Computed values

[r2SCAN+U] UMn2CdO6 (space group R3): bulk modulus = 129 GPa
[HSE06+SOC] anti-K2NiF4-type Ca4As2O: undoped Seebeck coefficient (a, 900 K) = -518 μV/K, undoped Seebeck coefficient (c, 900 K) = 140 μV/K
[r2SCAN+U] TaFeBa2O6 (space group Fm-3m), T/K = 600: cubic forces at classical thermal displacements percent of harmonic = 21, four phonon percent of heat carrying phonons scattering = 12, tunnelling percent of conductivity = 16
[r2SCAN+D3(BJ)] Ti2ZrS3Se3 (space group R3): energy of formation = -1.52 eV per atom
[r2SCAN with HSE06 band edges] RuMg2LiH7 (space group P63/mmc), magnesium vacancy defect (Vac_Mg), in equilibrium with the competing phases the host would decompose into (remark: further charges may be stable): formation energy with Fermi level in mid gap = 2.43 eV
[r2SCAN] CdRhZr4 (space group P4/mmm): density = 7.66 g/cm³, energy above competing phases = -5 meV/atom, cohesive energy = 5.24 eV/atom, states at Fermi level = 0.69 per eV per atom
[r2SCAN] Zr3NiRh2Zn3 (space group P-62m): colour CIELAB (L*) = 81, colour CIELAB (a*) = -3, colour CIELAB (b*) = 2, colour CIELAB (C*) = 4
[r2SCAN+SOC] Tl2C2O4 (space group P21/c), p-type carriers: Seebeck coefficient at 600 K (doping 1e+18 per cm³) = 760 μV/K, Seebeck coefficient at 600 K (doping 1e+19 per cm³) = 562 μV/K, Seebeck coefficient at 600 K (doping 1e+20 per cm³) = 365 μV/K, Seebeck coefficient at 600 K (doping 1e+21 per cm³) = 175 μV/K
[HSE06+SOC] SrAlSi5O2N7 (space group P1), electrons: highest power factor over relaxation time (300 K) = 2.8 ×10¹⁰ W/(m K² s), highest power factor over relaxation time (600 K) = 7.7 ×10¹⁰ W/(m K² s), highest power factor over relaxation time (900 K) = 14 ×10¹⁰ W/(m K² s)
[r2SCAN] Co4Ni5 (space group I4/mmm): bulk modulus = 223 GPa
[r2SCAN] L11 CuNi: interband ε2 (0.5 eV) = 78, interband ε2 (0.75 eV) = 51, interband ε2 (1 eV) = 33, interband ε2 (1.25 eV) = 28, interband ε2 (1.5 eV) = 25, interband ε2 (2 eV) = 19
[HSE06] monoclinic HfO2 (space group P21/c), oxygen-site carbon complexed with hafnium-site yttrium (C_O–Y_Hf): metastable transition level above valence band (0/-1) = 3.41 eV, metastable transition level below conduction band (0/-1) = 2.27 eV, metastable transition level above valence band (-1/-2) = 3.35 eV, metastable transition level below conduction band (-1/-2) = 2.34 eV
[LDA] NiRbCsC2 (space group P-6m2) (remark: doubtful): hole mass (harmonic mean over directions) = 0.396 m_e
[r2SCAN+U] FrMnF4·2H2O (space group C2/c): effective density of valence states at 300 K = 3.4e+20 per cm³, distance to the next valence band of its spin = 0.02 eV, distance to the valence top of the other spin = 1.58 eV
[MS-PBEl] Mn2CaSi2N (space group I4/mmm) (remark: not the ground state): volume = 14.9 Å³ per atom
[strained cells' levels (r2SCAN, without spin-orbit coupling)] Si2Te3 (space group Cm), temperature: 600, bands: hse06, carriers: electrons, doping: 19: electrons' deformation potential = 0.8 eV
[PBEsol] Pt6GeSi2 (space group Fmmm): volume = 15.7 Å³ per atom
[r2SCAN] UDy2Ca3N6 (space group C2/m): energy of formation = -1.69 eV per atom
[r2SCAN] SnGaY4N (space group Cmcm): plasmonic quality −ε1/ε2 at 633 nm = 0.03, sunlight absorbed by an opaque piece = 52 %, daylight through a 10 nm film = 37 %, width of hyperbolic range = 0.00 eV, mean interband ε2 from 800 to 2500 nm = 25
[r2SCAN+rVV10] CrMgKTe3 (space group P21/m): theoretical least direct gap = 0.49 eV, theoretical band gap with spin-orbit coupling = 0.29 eV
[r2SCAN+rVV10] AgOsCl5 (space group C2/c): energy of formation = -0.61 eV per atom
[r2SCAN] BiPd14Mg (space group P4/mmm): electrons per atom (filled shells, Pd 4d) = 9.3, band centre from the Fermi level (filled shells, Pd 4d) = -2.47 eV, electrons per atom (filled shells, Bi 6s) = 1.6, band centre from the Fermi level (filled shells, Bi 6s) = -11.69 eV, electrons per atom (filled shells, Bi 6p) = 2.9, band centre from the Fermi level (filled shells, Bi 6p) = -4.73 eV
[r2SCAN] a-SiO2-P2O5-TiO2-B2O3 (molar ratio 60.2:12:19.3:8.4) (remark: a learned potential made the glass): static dielectric constant = 5.336
[r2SCAN] GaCd2AgS4 (space group Pmn21): Frohlich mass (hole) = 1.1 m_e, Frohlich mass (electron) = 0.17 m_e